Calculated properties

| Compound | Space group | Theory | Result |
|---|---|---|---|
| TaNbPdPt | P4mm, no. 99 | DFT (r2SCAN) | ħω_p 4.86 eV; √⟨v_F²⟩ 5.24 ×10⁵ m/s; ρλ 11.7 ×10⁻¹⁶ Ω m²; ωp,min 3.94 eV; maximum plasma frequency 5.25 eV; resistivity–mean free path product along the best axis 9.97 ×10⁻¹⁶ Ω m² |
| Y2ScAl6 | P6/mmm, no. 191 | DFT (r2SCAN) | ħω_p 4.65 eV; √⟨v_F²⟩ 6.73 ×10⁵ m/s; ρλ 16.2 ×10⁻¹⁶ Ω m²; ωp,min 3.91 eV; maximum plasma frequency 5.86 eV; resistivity–mean free path product along the best axis 10.4 ×10⁻¹⁶ Ω m² |
| ZrNiRhGa | I-4m2, no. 119 | DFT (r2SCAN) | ħω_p 1.85 eV; √⟨v_F²⟩ 3.08 ×10⁵ m/s; ρλ 48.4 ×10⁻¹⁶ Ω m²; ωp,min 1.58 eV; maximum plasma frequency 2.29 eV; resistivity–mean free path product along the best axis 31.6 ×10⁻¹⁶ Ω m² |
| MgPd4Pt3 | C2/m | DFT (r2SCAN) | ħω_p 3.44 eV; √⟨v_F²⟩ 2.27 ×10⁵ m/s; ρλ 11.4 ×10⁻¹⁶ Ω m²; ωp,min 3.15 eV; maximum plasma frequency 3.68 eV; resistivity–mean free path product along the best axis 10.5 ×10⁻¹⁶ Ω m² |
| Sr2Ir3O9 | I23, no. 197 | DFT (r2SCAN) | ħω_p 0.91 eV; √⟨v_F²⟩ 2.19 ×10⁵ m/s; ρλ 142 ×10⁻¹⁶ Ω m²; transport spin polarization Pt -99 % |
| Au4Zn3Al | I4/mmm, no. 139 | DFT (r2SCAN) | ħω_p 8.65 eV; √⟨v_F²⟩ 14.3 ×10⁵ m/s; ρλ 9.64 ×10⁻¹⁶ Ω m²; ωp,min 8.28 eV; maximum plasma frequency 8.82 eV; resistivity–mean free path product along the best axis 9.29 ×10⁻¹⁶ Ω m² |
| Sc4Rh2PtGa | R-3m, no. 166 | DFT (r2SCAN) | ħω_p 4.96 eV; √⟨v_F²⟩ 6.00 ×10⁵ m/s; ρλ 12.7 ×10⁻¹⁶ Ω m²; ωp,min 4.92 eV; maximum plasma frequency 5.03 eV; resistivity–mean free path product along the best axis 12.2 ×10⁻¹⁶ Ω m² |
| MnCu5In2 | P4/mmm, no. 123 | DFT (r2SCAN) | ħω_p 5.48 eV; √⟨v_F²⟩ 8.16 ×10⁵ m/s; ρλ 14.2 ×10⁻¹⁶ Ω m²; ωp,min 3.65 eV; maximum plasma frequency 6.19 eV; resistivity–mean free path product along the best axis 11.4 ×10⁻¹⁶ Ω m² |
| CoTa2Se5 | Cmcm, no. 63 | r²SCAN+rVV10 | ħω_p 1.68 eV; √⟨v_F²⟩ 3.23 ×10⁵ m/s; ρλ 64.0 ×10⁻¹⁶ Ω m²; ωp,min 0.46 eV; maximum plasma frequency 2.71 eV; resistivity–mean free path product along the best axis 26.8 ×10⁻¹⁶ Ω m² |
| TiVIn2 | P4/mmm, no. 123 | DFT (r2SCAN) | ħω_p 3.09 eV; √⟨v_F²⟩ 3.44 ×10⁵ m/s; ρλ 19.6 ×10⁻¹⁶ Ω m²; ωp,min 2.70 eV; maximum plasma frequency 3.75 eV; resistivity–mean free path product along the best axis 14.2 ×10⁻¹⁶ Ω m² |
| Eu2Pb | Pnma, no. 62 | DFT (r2SCAN) | ħω_p 0.80 eV; √⟨v_F²⟩ 2.84 ×10⁵ m/s; ρλ 225 ×10⁻¹⁶ Ω m²; ωp,min 0.70 eV; maximum plasma frequency 0.90 eV; resistivity–mean free path product along the best axis 183 ×10⁻¹⁶ Ω m² |
| Ba5Mg3 | P4/mmm, no. 123 | DFT (r2SCAN) | ħω_p 2.60 eV; √⟨v_F²⟩ 3.81 ×10⁵ m/s; ρλ 29.7 ×10⁻¹⁶ Ω m²; ωp,min 1.20 eV; maximum plasma frequency 3.07 eV; resistivity–mean free path product along the best axis 21.7 ×10⁻¹⁶ Ω m² |
| Rh6IrCu | C2/m, no. 12 | DFT (r2SCAN) | ħω_p 4.52 eV; √⟨v_F²⟩ 3.24 ×10⁵ m/s; ρλ 8.57 ×10⁻¹⁶ Ω m²; ωp,min 4.43 eV; maximum plasma frequency 4.69 eV; resistivity–mean free path product along the best axis 8.21 ×10⁻¹⁶ Ω m² |
| Ta5Ge3B | P6_3/mcm, no. 193 | DFT (r2SCAN) | ħω_p 3.70 eV; √⟨v_F²⟩ 4.30 ×10⁵ m/s; ρλ 16.5 ×10⁻¹⁶ Ω m²; ωp,min 3.40 eV; maximum plasma frequency 4.22 eV; resistivity–mean free path product along the best axis 12.9 ×10⁻¹⁶ Ω m² |
| HgGeSe | P2_1/m, no. 11 | r²SCAN+rVV10 | ħω_p 3.23 eV; √⟨v_F²⟩ 10.6 ×10⁵ m/s; ρλ 53.0 ×10⁻¹⁶ Ω m²; ωp,min 2.48 eV; maximum plasma frequency 3.55 eV; resistivity–mean free path product along the best axis 43.4 ×10⁻¹⁶ Ω m² |
| CaRh2GaSi | I4mm, no. 107 | DFT (r2SCAN) | ħω_p 4.55 eV; √⟨v_F²⟩ 6.05 ×10⁵ m/s; ρλ 14.7 ×10⁻¹⁶ Ω m²; ωp,min 4.05 eV; maximum plasma frequency 5.43 eV; resistivity–mean free path product along the best axis 11.3 ×10⁻¹⁶ Ω m² |